Reported measurements

I (298 K) by measurement -> standard entropy 7 k_B per atom